Immm Nb3B4(101) on Pm-3m LaPb3(110) / r2SCAN+rVV10 / W_sep: 2.52 J/m² / minimum atom–atom distance between film and substrate: 2.63 angstrom / contact potential across the interface: 0.686 eV
orthorhombic HfSi (001)/tetragonal BaCu2O2 (112) junction / r2SCAN+rVV10 (remark: this method failed a lab check: work of separation) / W_sep: 2.51 J/m²
C2/m Ga2O3(100) on Fm-3m MgO(100) / r2SCAN+rVV10 / W_sep: 2.06 J/m² / minimum atom–atom distance between film and substrate: 2.05 angstrom / interface dipole (ID): 1.34 eV
cubic ThN (111)/6H SiC (0001)B junction / r2SCAN+rVV10 (remark: this method failed a lab check: work of separation) / W_sep: 4.45 J/m²
cubic Co2FeAl (111)/trigonal BaMg2Sb2 (0001) junction / r2SCAN+rVV10 (remark: this method failed a lab check: work of separation) / W_sep: 2.26 J/m²
hexagonal AlN (0001)A/hexagonal MoS2 (0001) junction / r2SCAN+rVV10 / W_sep: 0.79 J/m² / minimum atom–atom distance between film and substrate: 2.53 angstrom / interface dipole (ID): 0.00 eV
hexagonal MoP (10-11)/cubic VH2 (111) junction / r2SCAN+rVV10 / W_sep: 2.62 J/m² / minimum atom–atom distance between film and substrate: 1.91 angstrom / contact potential across the interface: 0.18 eV
cubic Pt (111)/cubic SrTl (111) junction / r2SCAN+rVV10 / W_sep: 3.03 J/m² / minimum atom–atom distance between film and substrate: 2.74 angstrom / contact potential across the interface: 2.22 eV
hexagonal Zr (10-10)/trigonal Se (10-10) junction / r2SCAN+rVV10 (remark: this method failed a lab check: work of separation) / W_sep: 5.38 J/m²
cubic Ca (110)/orthorhombic YScO3 (001) junction, coincidence cell 2 / r2SCAN+rVV10 (remark: this method failed a lab check: work of separation) / W_sep: 1.39 J/m²
tetragonal BaSe3 (100)/hexagonal CaIn2P2 (0001) junction / r2SCAN+rVV10 / W_sep: 1.38 J/m² / minimum atom–atom distance between film and substrate: 2.71 angstrom / interface dipole (ID): -0.33 eV
cubic NdSe (100)/cubic HfRu (110) junction / r2SCAN+rVV10 / W_sep: 1.91 J/m² / minimum atom–atom distance between film and substrate: 2.78 angstrom / contact potential across the interface: -1.91 eV
cubic Na (111)/cubic LaSn3 (111) junction, coincidence cell 2 / r2SCAN+rVV10 / W_sep: 0.777 J/m² / minimum atom–atom distance between film and substrate: 3.10 angstrom / contact potential across the interface: -1.04 eV
cubic La2Hf2O7 (110)/cubic ScAuSn (110) junction / r2SCAN+rVV10 / W_sep: 1.02 J/m² / minimum atom–atom distance between film and substrate: 1.93 angstrom / interface dipole (ID): -1.35 eV
R-3m GeSb2Te4(0001) on P21/m ZrS3(001) / r2SCAN+rVV10 / W_sep: 0.307 J/m² / minimum atom–atom distance between film and substrate: 3.74 angstrom / interface dipole (ID): -0.295 eV
cubic Ta (110)/trigonal Te (10-10) junction / r2SCAN+rVV10 (remark: this method failed a lab check: work of separation) / W_sep: 3.10 J/m²
tetragonal FePt (001)/tetragonal InGaSb2 (001) [zincblende (100)] junction / r2SCAN+rVV10 (remark: this method failed a lab check: work of separation) / W_sep: 2.30 J/m²
hexagonal AlTi4N3 (0001)/tetragonal ThOTe (001) junction, coincidence cell 2 / r2SCAN+rVV10 (remark: this method failed a lab check: work of separation) / W_sep: 1.86 J/m²
tetragonal NaMgAs (101)/tetragonal Pr2O2Te (101) junction, coincidence cell 3 / r2SCAN+rVV10 / W_sep: 1.03 J/m² / minimum atom–atom distance between film and substrate: 1.92 angstrom / interface dipole (ID): 0.892 eV
CuPd (110)/rock salt-structured KCl (110) interface / r2SCAN+rVV10 (remark: this method failed a lab check: a work of adhesion's change between two substrates) / W_sep: 0.57 J/m² / Wad (capped at 2γ_metal): 0.57 J/m² / contact angle θ: 135 deg
tetragonal WSi2 (001)/orthorhombic YGe (010) junction, coincidence cell 3 / r2SCAN+rVV10 / W_sep: 2.48 J/m² / minimum atom–atom distance between film and substrate: 2.35 angstrom / contact potential across the interface: 0.203 eV
tetragonal CuAlTe2 (110)/tetragonal CdSnP2 (110) junction / r2SCAN+rVV10 / W_sep: 1.40 J/m² / d_min across the interface: 2.22 angstrom / interfacial dipole step Δ_dip: -0.06 eV
C2/m CoGe(110) on I4/mcm CuAl2(110) / r2SCAN+rVV10 / W_sep: 3.44 J/m² / minimum atom–atom distance between film and substrate: 2.26 angstrom / contact potential across the interface: 0.37 eV
cubic BaF2 (110)/orthorhombic BaCl2 (100) junction / r2SCAN+rVV10 / W_sep: 0.36 J/m² / minimum atom–atom distance between film and substrate: 2.50 angstrom / interface dipole (ID): -1.96 eV